Computed values

crystal; symmetry; case; theory; electronic specific-heat coefficient γ [mJ/(mol K²)]
Co1 Ge1 Hf1; Pnma, orthorhombic; -1.2% biaxial strain in the (001) plane; PBEsol+DMFT; 6.627